DFT results

[G₀W₀@r²SCAN] BaBi₃K₂O₉ (P3̄m1, no. 164): G0W0 band narrowing at the Fermi level (r2SCAN starting point) = -11 %, occupied quasiparticle bandwidth from one-shot GW on r2SCAN = 14.42 eV, G0W0 quasiparticle weight at the Fermi level (r2SCAN starting point) = 0.656